Calculated properties

Tc3Mo on Al2O3; DFT-r2SCAN (remark: a learned potential made the glass; this method failed a lab check: effective work function on HfO₂); effective work function 4.162 eV
Zr3Ni on ZrO2; DFT-r2SCAN (remark: a learned potential made the glass; this method failed a lab check: effective work function on HfO₂); effective work function 3.67 eV
GaIn on SiO2; DFT-r2SCAN (remark: a learned potential made the glass); effective work function 4.061 eV; separated-electrode WF 4.012 eV; unrelaxed Wad 0.126 J m-2
CaCd on HfO2; DFT-r2SCAN (remark: a learned potential made the glass; this method failed a lab check: effective work function on HfO₂); effective work function 3.27 eV
Au3Re on amorphous SiO2; DFT-r2SCAN (remark: a learned potential made the glass); effective work function 4.685 eV; separated-electrode WF 4.920 eV; unrelaxed Wad 0.129 J m-2
Ti3Bi on HfO2; DFT-r2SCAN (remark: a learned potential made the glass; this method failed a lab check: effective work function on HfO₂); effective work function 3.420 eV
crystalline Rh3Ti on ZrO2, with 4.5 interfacial O atoms per nm²; DFT-r2SCAN (remark: a learned potential made the glass; this method failed its lab check); effective work function 4.829 eV
InRu on SiO2; DFT-r2SCAN (remark: a learned potential made the glass); effective work function 4.009 eV; separated-electrode WF 4.138 eV; unrelaxed Wad 0.114 J m-2